crystal	method	remark	EF − Ev at the interface [eV]
largely disordered MoTl/a-ZrO₂ gate stack, with 7 O/nm² at the interface	r2SCAN with HSE06 band edges	a learned potential made the glass; doubtful	3.153
crystalline PtRu on amorphous Al2O3	r2SCAN with HSE06 band edges	a learned potential made the glass; doubtful	3.274
crystalline PtRu/a-HfSiO₄ gate stack	r2SCAN with HSE06 band edges	a learned potential made the glass; doubtful	3.54
Pd on amorphous ZrO2	r2SCAN with HSE06 band edges	a learned potential made the glass; doubtful	2.94